Simulation summary

Holes in the valence band of Ru2VGa [No. 225] was studied in HSE06+SOC, where its (S²σ/τ)_max at T = 600 K subject to abs(S) ≥ 100 μV/K equals 18 ×10¹⁰ W/(m K² s).
Electrons in MgAl2Te3Se [P1] was studied in r2SCAN+SOC, where its highest power factor normalised by the relaxation time at 300 K equals 11 ×10¹⁰ W/(m K² s), its highest power factor normalised by the relaxation time at 600 K equals 36 ×10¹⁰ W/(m K² s) and its highest power factor normalised by the relaxation time at 900 K equals 65 ×10¹⁰ W/(m K² s).
Within HSE06+SOC, n-type conduction in ordered Ga0.25Al0.75As [No. 215] is found to have a highest power factor normalised by the relaxation time at 300 K of 8.7 ×10¹⁰ W/(m K² s), a highest power factor normalised by the relaxation time at 600 K of 29 ×10¹⁰ W/(m K² s) and a highest power factor normalised by the relaxation time at 900 K of 60 ×10¹⁰ W/(m K² s).
Within r2SCAN+SOC, n-type conduction in Sr5Sn3 [No. 140] (remark: The undoped crystal's own electrons and holes change the coefficient by 10 μV/K or more up to 10²⁰ per cm³ at 300 K, up to 10²⁰ at 600 K and up to 10²⁰ at 900 K, and the second set's often at heavier doping and lower temperature too. Those values hang on the overlap, and on giving electrons and holes the same relaxation time. r2SCAN can close a real gap. HSE06 gives these bands no gap) is found to have a highest power factor normalised by the relaxation time at 300 K of 4.3 ×10¹⁰ W/(m K² s), a highest power factor normalised by the relaxation time at 600 K of 12 ×10¹⁰ W/(m K² s) and a highest power factor normalised by the relaxation time at 900 K of 16 ×10¹⁰ W/(m K² s).